Computed values

formula, symmetry, theory, result
hexagonal Ta₂NbN₃, #190, r²SCAN-L, unit cell volume 138.1 Å³; number of atoms in the cell 12; volume per atom 11.51 Å³
tetragonal Ti₂Ag, #139, HSE06, unit-cell volume 102.7 Å³; number of formula units Z 2
Ti2CoCu3In2, Pn-3m, r2SCAN, cell volume V 235.8 Å³; number of atoms in the cell 16
rhombohedral Th₂Fe₁₅Al₂, #166, r2SCAN, volume of the conventional unit cell (hexagonal axes) 817.9 Å³; number of atoms in the cell 57
trigonal Mo₆Sn₂O, #164, r2SCAN, conventional cell volume 139.6 Å³; number of atoms in the cell 9; volume per atom 15.51 Å³
2H-BaMnO₃, #194, PBE, unit cell volume 141.5 Å³; number of formula units Z 2
Ni3Pt4Cu, P4/mmm, HSE03, volume of the unit cell (8 atoms) 108.8 Å³
monoclinic HfZr₂TiO₈, #8, PBE, cell volume (24 atoms) 329.5 Å³